r2SCAN gives Ba₂Mn₅Ge₄ in C2/m, No. 12 a Vzz(Ba) of -6.60 ×10²¹ V/m², an EFG asymmetry parameter η at the Ba site of 0.50, a magnitude of CQ(Ba) of 37.7 MHz and a max. NQR freq. (Ba) of 19.6 MHz.

MEAM (force field) gives Ti2Pt3 in Cmcm a frequency of the lowest Γ-point optical mode (negative values denote imaginary frequencies) of 94.20 cm^-1.